First-principles data

GGA-PBEsol run on BaGaGeF (P4/nmm) finished: volume of the unit cell (Z = 2) = 171.5 Å³, volume per atom = 21.43 Å³
GGA-PBE run on trigonal SnSi2C3 (P3m1) finished: unit cell volume (12 atoms) = 148.8 Å³, volume per atom = 12.40 Å³
r²SCAN run on hexagonal LuCuAl (P-62m) finished: unit cell volume (Z = 3) = 160.9 Å³
r²SCAN run on monoclinic RbK3Tl2I6 (C2) finished: unit-cell volume = 1088 Å³, number of formula units Z = 2, volume per atom = 45.35 Å³
HSE run on orthorhombic SrScAlO4 (Pnma) finished: conventional cell volume = 315.3 Å³, number of atoms in the cell = 28
r2SCAN+rVV10 run on monoclinic Hf5Sn2Te4S8 (C2/m) finished: volume of the unit cell (Z = 2) = 1020 Å³, volume per atom = 26.83 Å³
PET-OMAD-S (machine-learned potential) run on tetragonal ZrNbSe4 (I-4m2) finished: unit cell volume (12 atoms) = 273.4 Å³
r²SCAN run on antiperovskite Sc3AlC (Pm-3m) finished: unit cell volume (5 atoms) = 91.25 Å³, volume per atom = 18.25 Å³